First-principles data

La_{i} in La6MoO12 (lanthanum molybdenum oxide) [R-3] was studied in r2SCAN with HSE06 band edges (remark: further charges may be stable), where its (+2/+3) triple donor level above the valence band equals 2.55 eV, its (+2/+3) triple donor level below the conduction band equals 1.17 eV, its (+1/+2) double donor level above the valence band equals 3.01 eV and its (+1/+2) double donor level below the conduction band equals 0.71 eV.

Within HSE, Ga_{Al} in Sr2GaAlSe5 (strontium gallium aluminum selenide) [Cmc21] is found to have a (0/+1) donor level above the valence band of 0.08 eV, a donor ionization energy (0/+1) of 2.19 eV, an acceptor ionization energy (−1/0) of 2.01 eV and a (−1/0) acceptor level below the conduction band of 0.26 eV.

Within HSE, H_{i} in AgAl3As2Te2 [P-4m2] (remark: further charges may be stable) is found to have a (−1/+1) transition level above the valence band of 0.37 eV and a (−1/+1) transition level below the conduction band of 1.16 eV.

Within r2SCAN with HSE06 band edges, Cr on Mg's site in MgGeAs2 [I-42d] is found to have a (0/+1) donor level above the valence band of 0.22 eV, a donor ionization energy (0/+1) of 1.29 eV, an acceptor ionization energy (−1/0) of 1.16 eV and a (−1/0) acceptor level below the conduction band of 0.35 eV.

Within r2SCAN with HSE06 band edges, V_{O} in CaAl2SiO6 [Cc] (4a site at (0.37, 0.22, 0.08)) (remark: further charges may be stable) is found to have a (+1/+2) double donor level above the valence band of 3.85 eV, a (+1/+2) double donor level below the conduction band of 2.79 eV, a (0/+1) donor level above the valence band of 4.03 eV and a donor ionization energy (0/+1) of 2.62 eV.

Experiment gives ZnS (phase not stated) a defect level above the valence band of 550 meV (for P, acceptor). P_{S} in 8H-ZnS [P63mc] (2b position, fractional coordinates 1/3, 2/3, 0.22) was studied in HSE, where its acceptor ionization energy (−1/0) equals 0.94 eV and its (−1/0) acceptor level below the conduction band equals 2.45 eV.

H_{i} in GaVO4 (gallium vanadium oxide) [Cmcm] was studied in HSE, where its (0/+1) donor level above the valence band equals 2.91 eV and its donor ionization energy (0/+1) equals 1.85 eV.

Within DD-RSH-CAM, O vacancy in SrCa5O6 [C2/m] (site 8j at 0.24 0.33 0.75) (remark: further charges may be stable) is found to have a (+1/+2) double donor level above the valence band of 3.23 eV, a (+1/+2) double donor level below the conduction band of 3.68 eV, a (0/+1) donor level above the valence band of 5.00 eV and a donor ionization energy (0/+1) of 1.92 eV.

Mg_{Na} in Na3DyCl6 (sodium dysprosium chloride) [P21/c] (2a site at (0, 0, 0)) was studied in r2SCAN+rVV10 with HSE06 band edges (remark: further charges may be stable; 4f levels left out), where its (0/+1) donor level above the valence band equals 5.36 eV and its donor ionization energy (0/+1) equals 1.41 eV.

Within r²SCAN, Zr vacancy in HfZrO4 [Pc] (an ordered alloy) (remark: v_Zr(0) can rearrange into a lower defect; the host may rearrange around v_Zr(0); the host may rearrange around v_Zr(-1); v_Zr can rearrange into a lower defect) is found to have an acceptor ionization energy (−1/0) of 0.65 eV.

Within r2SCAN with HSE06 band edges, Mn_{Si} in 3C-SiC is found to have an acceptor ionization energy (−1/0) of 2.01 eV and a (−1/0) acceptor level below the conduction band of 0.22 eV.

Within HSE, Ru_{i} in ceria (CeO2) [Fm-3m] is found to have a (+3/+4) transition level above the valence band of 2.09 eV, a (+3/+4) transition level below the conduction band of 1.42 eV, a (+2/+3) triple donor level above the valence band of 2.22 eV and a (+2/+3) triple donor level below the conduction band of 1.29 eV.